| Compound | Space group | Case | Functional | Calculated bandgap [eV] |
|---|---|---|---|---|
| LaYAl2O6 | R32 | - | r2SCAN meta-GGA | 5.06 |
| ordered Zr$_{0.25}$Ti$_{0.75}$O$_2$ | P2 | +1.6% uniaxial deformation along [001], cell otherwise fixed | DFT (PBE) | 2.66 |